DFT results

Compound, Symmetry, Functional, Result
AsPSe₃, "C2/m, #12", PBE+D3(BJ), unit cell volume (Z = 4) 435.1 Å³; volume per atom 21.75 Å³
Y-Lu-Sc-Pd compound YLu₂Sc₃Pd₆, "Immm, #71", PET-OMAD-S (machine-learned potential), cell volume (24 atoms) 449.4 Å³
mercury thallium selenide (Hg₂Tl₂Se), "R-3m, #166", r2SCAN+rVV10, volume of the conventional unit cell (hexagonal axes) 424.3 Å³; number of formula units Z 3
W-Pd-Cu compound WPd₅Cu₄, "P4/mmm, #123", r2SCAN, volume of the conventional unit cell 136.0 Å³; number of formula units Z 1
La-Mg-Bi compound LaMgBi₂, "I4/mmm, #139", HSE06, volume of the unit cell 482.3 Å³; number of atoms in the cell 16; volume per atom 30.15 Å³
yttrium niobium oxide (YNb₃O₆), "P-62m, #189", r2SCAN, unit cell volume 127.8 Å³; number of formula units Z 1
silver titanium telluride (AgTi₂Te₄), "P-1, #2", r2SCAN+rVV10, volume of the unit cell (7 atoms) 181.3 Å³
C₆H₄F₄Br₂N₂, "P-1, #2", HSE06+D3, cell volume V (18 atoms) 250.2 Å³; volume per atom 13.90 Å³
LiAgB2Si2, P-3m1, PBE, conventional cell volume 81.50 Å³; number of formula units Z 1
TiVO4, I-4m2, PET-OMat-S (machine-learned potential), unit cell volume (Z = 2) 139.3 Å³
delafossite CuRhO2, R-3m, PBEsol, unit-cell volume (hexagonal axes) 138.4 Å³; number of formula units Z 3
Ba-Sr-Ga-Al compound BaSrGa₂Al₂, "P4mm, #99", PET-OMat-S (machine-learned potential), cell volume (6 atoms) 163.0 Å³
Ba2IBr3, P-4m2, r2SCAN, cell volume (6 atoms) 245.5 Å³
copper titanium telluride (Cu₂TiTe₃), "Imm2, #44", SevenNet-0 (machine-learned potential), volume of the conventional unit cell (Z = 2) 334.0 Å³
CTe, "P2₁3, #198", vdW-DF3-opt2, volume of the unit cell (Z = 4) 157.6 Å³
strontium tin selenide (SrSnSe₂), "R-3m, #166", r2SCAN+rVV10, unit cell volume (hexagonal axes) 348.8 Å³; number of formula units Z 3; volume per atom 29.07 Å³